β-Al2TiO5 [Cmcm], Co on Ti's site / r²SCAN with HSE06 band edges / ZPL energy for electron capture by the 0 charge state 2.70 eV / relaxation energy for electron capture in charge state 0 1.10 eV / avg. phonon energy (e⁻ capture at q = 0) 78 meV / Huang–Rhys factor (lower bound) for electron capture in the 0 charge state 14.0 / configuration-coordinate crossing-point barrier for electron capture by the 0 charge state 0.59 eV / photoluminescence peak energy for radiative recombination of a conduction-band electron with the defect in charge state 0 1.60 eV
BaGaF₅ [P2₁2₁2₁], O_F center, Wyckoff position 4a (0.02, 0.86, 0.0) / r²SCAN with HSE06 band edges / ZPL energy for electron capture by the 0 charge state 4.95 eV / relaxation energy for electron capture in charge state 0 2.00 eV / avg. phonon energy (e⁻ capture at q = 0) 44 meV / Huang–Rhys factor (lower bound) for electron capture in the 0 charge state 45.9 / photoluminescence peak energy for radiative recombination of a conduction-band electron with the defect in charge state 0 2.95 eV
Mg6SeS5 [C2/m], Al on Mg's site, site 8j at 0.24 0.33 0.75 / r²SCAN with HSE06 band edges / ZPL energy for hole capture by the 0 charge state 3.26 eV / relaxation energy E_rel (hole capture, initial charge 0) 0.62 eV / mean phonon energy of the q → q + 1 hole-capture transition with q = 0 34 meV / HR factor S, lower limit (h⁺ capture, charge state 0) 18.3 / classical energy barrier for hole capture by multiphonon emission at charge 0 2.83 eV / emission maximum assuming radiative hole capture by a center of charge 0 2.64 eV
Rb4Mg3H10 [Cmce], Cu on Mg's site, site 8f at 0 0.12 0.84 / r²SCAN with HSE06 band edges (remark: further charges may be stable) / ZPL energy for hole capture by the 0 charge state 2.35 eV / relaxation energy E_rel (hole capture, initial charge 0) 1.58 eV / mean phonon energy of the q → q + 1 hole-capture transition with q = 0 97 meV / classical energy barrier for hole capture by multiphonon emission at charge 0 0.10 eV
lithium metagermanate [Cmc2₁], v_Li center / r²SCAN with HSE06 band edges (remark: further charges may be stable) / ZPL energy for electron capture by the 0 charge state 3.51 eV / relaxation energy for electron capture in charge state 0 1.13 eV / avg. phonon energy (e⁻ capture at q = 0) 71 meV / Huang–Rhys factor (lower bound) for electron capture in the 0 charge state 15.8 / configuration-coordinate crossing-point barrier for electron capture by the 0 charge state 1.26 eV / photoluminescence peak energy for radiative recombination of a conduction-band electron with the defect in charge state 0 2.39 eV
α′-gallium sesquisulfide [Cc], v_Ga center, Wyckoff position 4a (0.16, 0.4, 0.49) / r²SCAN with HSE06 band edges (remark: further charges may be stable) / ZPL energy for hole capture by the -2 charge state 1.67 eV / classical energy barrier for hole capture by multiphonon emission at charge -2 0.03 eV
Si2(CN2)N2 [Aea2], S on N's site, site 8b at 0.03 0.09 0.06 / HSE / ZPL energy for electron capture by the +1 charge state 3.13 eV / relaxation energy for electron capture in charge state +1 1.43 eV / avg. phonon energy (e⁻ capture at q = +1) 110 meV / configuration-coordinate crossing-point barrier for electron capture by the +1 charge state 0.51 eV / photoluminescence peak energy for radiative recombination of a conduction-band electron with the defect in charge state +1 1.70 eV / full width at half maximum of the emission band at 300 K for electron capture at charge +1 0.95 eV
In₆WO₁₂ [R3̄], Cr_In center / DD-RSH-CAM / ZPL energy for electron capture by the +1 charge state 3.03 eV / relaxation energy for electron capture in charge state +1 1.86 eV / avg. phonon energy (e⁻ capture at q = +1) 75 meV / Huang–Rhys factor (lower bound) for electron capture in the +1 charge state 24.8 / configuration-coordinate crossing-point barrier for electron capture by the +1 charge state 0.18 eV / photoluminescence peak energy for radiative recombination of a conduction-band electron with the defect in charge state +1 1.17 eV